When a neutral S vacancy defect (Vac_S) (site 2 of 4) in a sheet of Sn2PtS4Se2 (27-atom cell) is calculated with r²SCAN+SOC (remark: doubtful), the VBM depth below vacuum is 5.5 eV. When K2LiPt2O6 (C2/m) is calculated with DFT (r2SCAN), the nearest-neighbour Pt–O distance is 2.01 angstrom, the nearest-neighbour Li–O distance is 2.15 angstrom and the nearest-neighbour K–O distance is 2.65 angstrom. When electrons in the conduction band of NaNbO3 (R3c) is calculated with r²SCAN + spin-orbit coupling, the (S²σ/τ)_max at room temperature is 26 ×10¹⁰ W/(m K² s), the (S²σ/τ)_max at T = 600 K is 65 ×10¹⁰ W/(m K² s) and the (S²σ/τ)_max at T = 900 K is 96 ×10¹⁰ W/(m K² s). When Ba3ZnNp2O9 (P-3m1) is calculated with DFT (r2SCAN), the in-plane electron effective mass m*_ab is 3.1 m_0 and the electron m* (∥ c) is 12 m_0. When electrons in Li2MgPb (Fm-3m) is calculated with r²SCAN + spin-orbit coupling (remark: The undoped crystal's own electrons and holes change the coefficient by 10 μV/K or more up to 10²¹ per cm³ at 300 K, up to 10²¹ at 600 K and up to 10²¹ at 900 K, and the second set's often at heavier doping and lower temperature too. Those values, of which some even have their sign reversed, hang on the overlap, and on giving electrons and holes the same relaxation time. r2SCAN can close a real gap. HSE06 gives these bands no gap), the thermoelectric power at room temperature and a carrier density of 1e+18 cm⁻³ is 2 uV/K, the thermoelectric power at room temperature and a carrier density of 1e+19 cm⁻³ is 2 uV/K, the thermoelectric power at room temperature and a carrier density of 1e+20 cm⁻³ is 2 uV/K and the thermoelectric power at room temperature and a carrier density of 1e+21 cm⁻³ is 1 uV/K. We ran DFT (r2SCAN) on LiAuH2 (R-3m) (-2% uniaxial strain along [11-20]) and found that its V/N is 11 Å3/atom. We ran hybrid DFT (HSE06) on SrSnS3 (Pnma) and found that its calculated bandgap energy is 1.6 eV. We ran DFT (r2SCAN) on UOs2Si2 (I4/mmm) and found that its theoretical density is 13.44 g/cc, its E_hull (compound itself excluded from the hull) is -87 meV atom⁻¹, its cohesive energy of the solid is 6.89 eV/atom and its total DOS at the Fermi energy is 0.61 per eV per atom. When Pd9Ni2Au (P4/mmm) is calculated with PBEsol+DMFT, the largest long-lived d-shell local moment in the paramagnetic state is 0.835 μ_B and the max. d-shell μ_inst is 1.054 μ_B. We ran HSE06 + spin-orbit coupling on electrons in the conduction band of BaYAuTeSe2 (Cmcm) and found that its (S²σ/τ)_max at room temperature is 6.7 ×10¹⁰ W/(m K² s), its (S²σ/τ)_max at T = 600 K is 17 ×10¹⁰ W/(m K² s) and its (S²σ/τ)_max at T = 900 K is 28 ×10¹⁰ W/(m K² s). When a Rb2TeSe2(010) slab (Cmc2_1) (Te-terminated, with 2 Se beneath) is calculated with r²SCAN+rVV10, the calculated electronic band gap of the surface is 0.67 eV. When Si(110) covered by Y is calculated with DFT (r2SCAN), the interface energy is -2.94 J/m². When C17H16Cl2FePdS2 (P-1) is calculated with r²SCAN+rVV10, the zz component of the Fe electric-field-gradient tensor in its principal axis system is 11.6 ×10²¹ V/m² and the η of the EFG at Fe is 0.16. When Ta2CN (P4/mmm) is calculated with DFT (r2SCAN), the spin polarization of the current (negative for minority spin) is 0.00 %, the lowest intraband plasma frequency over all polarization directions is 9.22 eV, the ħω_p (largest principal component) is 9.47 eV, the resistivity × mean free path (ρλ) is 5.7 10⁻¹⁶ Ω m², the ρ_0λ along the optimal transport axis is 5.7 10⁻¹⁶ Ω m² and the (ρλ)_max (worst axis) is 5.7 10⁻¹⁶ Ω m². We ran r²SCAN+rVV10 on Y3Al5O12(110) deposited on KZnF3(110) and found that its shortest interatomic distance across the interface is 1.73 angstrom. We ran r²SCAN+rVV10 on Sn3Se2S (Immm) and found that its opaque-surface solar absorptance α_sol is 43 %, its VLT (10 nm film) is 11 %, its spectral width of the hyperbolic regime is 0.00 eV and its mean interband ε″ (800–2500 nm) is 21.